Simulation summary

formula  symmetry  case  functional  result
double perovskite Ba2HoRuO6  -  -  r2SCAN meta-GGA  phonon entropy Sph(50 K) 22 J/(mol K); phonon entropy Sph(100 K) 75 J/(mol K); phonon entropy Sph(200 K) 173 J/(mol K); phonon entropy Sph(298 K) 250 J/(mol K); phonon entropy Sph(600 K) 406 J/(mol K); phonon entropy Sph(1000 K) 529 J/(mol K)
Y3Mg3RhPtCu  P-6  -  r2SCAN meta-GGA  formation energy relative to the convex hull 1 meV per atom; atomization energy per atom 4.24 eV per atom; total density of states (TDOS) at EF 0.76 per eV per atom; Sommerfeld parameter γ from the bare DOS at EF 16.11 mJ/(mol K²); ρ 6.18 g/cc; DFT+SOC formation energy -0.622 eV per atom
TaNi2P2  P-3m1  -  PBEsol+DMFT  linear specific heat coefficient γ 6.515 mJ/(mol K²)
Co4Al3Ge  P4/mmm  -3% (001) biaxial strain  PBEsol+DMFT  linear specific heat coefficient γ 18.872 mJ/(mol K²)
LiSi3P3  Pbam  -  a learned potential, harmonic, at constant volume, without any electrons' part, on a structure that the potential relaxed and DFT didn't  harmonic heat capacity at 298 K by a learned potential 143.5 J/(mol K)
Pb2OsO6  P21/c  -  r2SCAN meta-GGA  formation energy relative to the convex hull 9 meV per atom; atomization energy per atom 4.55 eV per atom; total density of states (TDOS) at EF 0.008 per eV per atom; Sommerfeld parameter γ from the bare DOS at EF 0.162 mJ/(mol K²); ρ 8.30 g/cc; DFT+SOC formation energy -1.055 eV per atom
Mg4Ag  I4/m  -  r2SCAN meta-GGA  formation energy relative to the convex hull 34 meV per atom; atomization energy per atom 2.02 eV per atom; total density of states (TDOS) at EF 0.29 per eV per atom; Sommerfeld parameter γ from the bare DOS at EF 3.40 mJ/(mol K²); ρ 3.31 g/cc
YPd5Sn2  Immm  -  r2SCAN meta-GGA  formation energy relative to the convex hull 54 meV per atom; atomization energy per atom 4.55 eV per atom; total density of states (TDOS) at EF 0.40 per eV per atom; Sommerfeld parameter γ from the bare DOS at EF 7.60 mJ/(mol K²); ρ 9.42 g/cc; DFT+SOC formation energy -0.656 eV per atom